Simulation summary

* CaPd2Al10 (Cmcm): r²SCAN Pd 4d orbital occupancy per atom 9.3, occupied Pd 4d band centre relative to E_F -4.89 eV, Al 3p orbital occupancy per atom 2.2, occupied Al 3p band centre relative to E_F -4.36 eV
* Ba2AlNbO6 (Fm-3m), Ba vacancy, in the growth that favours it most: r²SCAN with HSE06 band edges (remark: further charges may be stable) defect formation energy at mid-gap 1.72 eV
* cubic copper oxide Cu₅O₈ (F-43m, No. 216): PBEsol mean atomic volume 10.4 A^3/atom
* monoclinic C₁₀H₁₅N₃O₄ (Pc, No. 7): r²SCAN+rVV10 ΔE_hull 239 meV per atom, cohesive energy E_c 4.59 eV per atom, crystal density 1.44 g/cc
* Y4Mg5 (I4/mmm): r²SCAN reflectance at 450 nm 58 %, reflectance at 550 nm 60 %, reflectance at 633 nm 62 %, reflectance at 650 nm 63 %
* trigonal barium cadmium cobalt fluoride BaCdCoF₆ (P-31c, No. 163): r²SCAN+U shifted to the HSE06 gap ordinary refractive index at 589 nm 1.51, n_c(589 nm) 1.49
* La4Ni2Al5 (P2/m): r²SCAN 400–700 nm absorption cross section per volume of a sphere in water in the small-particle limit 18 μm²/μm³, 700–1350 nm absorption cross section per volume of a sphere in water in the small-particle limit 5.2 μm²/μm³
* monoclinic intermetallic Y₂NiAg (P2₁/m, No. 11): r²SCAN bulk resistivity times mean free path along the axis where the product is largest 27.1 ×10⁻¹⁶ Ω m²
* C2/m Al2O3(100) on Pmmm KAuO2(010): r²SCAN+rVV10 with HSE06 band edges valence band offset E_v(Al₂O₃) − E_v(KAuO₂) -3.34 eV, conduction band offset E_c(Al₂O₃) − E_c(KAuO₂) 0.398 eV
* CdAlAsSe (R3m): r²SCAN+rVV10 Cd 4d orbital occupancy per atom 10, DOS-weighted average of E − E_VBM over occupied Cd 4d states -8.09 eV, Al 3p orbital occupancy per atom 1.7, As 4s orbital occupancy per atom 1.5, DOS-weighted average of E − E_VBM over occupied As 4s states -10.46 eV, As 4p orbital occupancy per atom 4.1
* Sc2CrFeSi2C (Cm): r²SCAN mean atomic volume 14.2 A^3/atom
* cubic rhodium iridium zinc germanide RhIrZnGe (F-43m, No. 216): r²SCAN second-order elastic constant C11 286 GPa, second-order elastic constant C12 194 GPa, second-order elastic constant C44 67.1 GPa